DFT results

## tetragonal ScTaSi2O8 [I-4m2]
r2SCAN meta-GGA results
vibrational entropy (50 K): 5 J/(mol K)
vibrational entropy (100 K): 29 J/(mol K)
vibrational entropy (200 K): 98 J/(mol K)
vibrational entropy (298 K): 167 J/(mol K)
vibrational entropy (600 K): 330 J/(mol K)
vibrational entropy (1000 K): 469 J/(mol K)

## NaLa2OsO6 [P21/c]
r2SCAN meta-GGA results
vibrational entropy (50 K): 19 J/(mol K)
vibrational entropy (100 K): 64 J/(mol K)
vibrational entropy (200 K): 154 J/(mol K)
vibrational entropy (298 K): 228 J/(mol K)
vibrational entropy (600 K): 382 J/(mol K)
vibrational entropy (1000 K): 505 J/(mol K)

## orthorhombic Ga4BiAs3 [Amm2]
r²SCAN+rVV10 results
vibrational entropy (50 K): 39.2 J/(mol K)
vibrational entropy (100 K): 104.8 J/(mol K)
vibrational entropy (200 K): 211.2 J/(mol K)
vibrational entropy (298 K): 284.0 J/(mol K)
vibrational entropy (600 K): 419.2 J/(mol K)
vibrational entropy (1000 K): 520.0 J/(mol K)

## rhombohedral La6WO12 [R-3]
r2SCAN meta-GGA results
vibrational entropy (50 K): 38 J/(mol K)
vibrational entropy (100 K): 129 J/(mol K)
vibrational entropy (200 K): 312 J/(mol K)
vibrational entropy (298 K): 456 J/(mol K)
vibrational entropy (600 K): 756 J/(mol K)
vibrational entropy (1000 K): 990 J/(mol K)
observed: La6WO12 (phase not stated): standard entropy 472 J/(mol K)

## rhombohedral Ca3MoO6 [R-3]
r2SCAN meta-GGA results
vibrational entropy (50 K): 8 J/(mol K)
vibrational entropy (100 K): 38 J/(mol K)
vibrational entropy (200 K): 118 J/(mol K)
vibrational entropy (298 K): 188 J/(mol K)
vibrational entropy (600 K): 340 J/(mol K)
vibrational entropy (1000 K): 462 J/(mol K)

## rhombohedral NaBaSc(BO3)2 [R-3]
r2SCAN meta-GGA results
vibrational entropy (50 K): 21 J/(mol K)
vibrational entropy (100 K): 64 J/(mol K)
vibrational entropy (200 K): 148 J/(mol K)
vibrational entropy (298 K): 217 J/(mol K)
vibrational entropy (600 K): 366 J/(mol K)
vibrational entropy (1000 K): 494 J/(mol K)

## Tl2SiS3 [P-1]
r²SCAN+rVV10 results
vibrational entropy (50 K): 59.4 J/(mol K)
vibrational entropy (100 K): 114.0 J/(mol K)
vibrational entropy (200 K): 189.6 J/(mol K)
vibrational entropy (298 K): 240.6 J/(mol K)
vibrational entropy (600 K): 339.0 J/(mol K)
vibrational entropy (1000 K): 414.0 J/(mol K)

## hexagonal ScIr3B4 [P6_3/m]
r2SCAN meta-GGA results
vibrational entropy (50 K): 10.4 J/(mol K)
vibrational entropy (100 K): 43.2 J/(mol K)
vibrational entropy (200 K): 109.6 J/(mol K)
vibrational entropy (298 K): 164.8 J/(mol K)
vibrational entropy (600 K): 285.6 J/(mol K)
vibrational entropy (1000 K): 382.4 J/(mol K)

## yavapaiite-type BaGe(PO4)2 [C2/m]
r2SCAN meta-GGA results
vibrational entropy (50 K): 16 J/(mol K)
vibrational entropy (100 K): 52 J/(mol K)
vibrational entropy (200 K): 130 J/(mol K)
vibrational entropy (298 K): 199 J/(mol K)
vibrational entropy (600 K): 359 J/(mol K)
vibrational entropy (1000 K): 497 J/(mol K)

## orthorhombic AgP2O6 [Cmcm]
r2SCAN meta-GGA results
vibrational entropy (50 K): 13.5 J/(mol K)
vibrational entropy (100 K): 43.2 J/(mol K)
vibrational entropy (200 K): 102.6 J/(mol K)
vibrational entropy (298 K): 153.9 J/(mol K)
vibrational entropy (600 K): 273.6 J/(mol K)
vibrational entropy (1000 K): 377.1 J/(mol K)

## orthorhombic CdZn4Te4Se [Imm2]
r²SCAN+rVV10 results
vibrational entropy (50 K): 71 J/(mol K)
vibrational entropy (100 K): 172 J/(mol K)
vibrational entropy (200 K): 318 J/(mol K)
vibrational entropy (298 K): 413 J/(mol K)
vibrational entropy (600 K): 583 J/(mol K)
vibrational entropy (1000 K): 710 J/(mol K)

## orthorhombic BaLa2O4 [Cmcm]
r2SCAN meta-GGA results
vibrational entropy (50 K): 22.4 J/(mol K)
vibrational entropy (100 K): 66.5 J/(mol K)
vibrational entropy (200 K): 145.6 J/(mol K)
vibrational entropy (298 K): 205.1 J/(mol K)
vibrational entropy (600 K): 319.2 J/(mol K)
vibrational entropy (1000 K): 406.7 J/(mol K)

## Zn2TeSe [I-42d]
r²SCAN+rVV10 results
vibrational entropy (50 K): 22.4 J/(mol K)
vibrational entropy (100 K): 59.2 J/(mol K)
vibrational entropy (200 K): 116.0 J/(mol K)
vibrational entropy (298 K): 153.2 J/(mol K)
vibrational entropy (600 K): 221.2 J/(mol K)
vibrational entropy (1000 K): 271.6 J/(mol K)

## LaBiO4 [P21/c]
r2SCAN meta-GGA results
vibrational entropy (50 K): 12.0 J/(mol K)
vibrational entropy (100 K): 40.2 J/(mol K)
vibrational entropy (200 K): 96.0 J/(mol K)
vibrational entropy (298 K): 141.0 J/(mol K)
vibrational entropy (600 K): 234.6 J/(mol K)
vibrational entropy (1000 K): 308.4 J/(mol K)

## orthorhombic Cd2ZnSe2S [Cmc2_1]
r²SCAN+rVV10 results
vibrational entropy (50 K): 39.6 J/(mol K)
vibrational entropy (100 K): 93.6 J/(mol K)
vibrational entropy (200 K): 175.8 J/(mol K)
vibrational entropy (298 K): 231.0 J/(mol K)
vibrational entropy (600 K): 332.4 J/(mol K)
vibrational entropy (1000 K): 408.0 J/(mol K)

## C8H12S2 [Cmce]
r²SCAN+rVV10 results
vibrational entropy (50 K): 29 J/(mol K)
vibrational entropy (100 K): 73 J/(mol K)
vibrational entropy (200 K): 147 J/(mol K)
vibrational entropy (298 K): 211 J/(mol K)
vibrational entropy (600 K): 389 J/(mol K)
vibrational entropy (1000 K): 579 J/(mol K)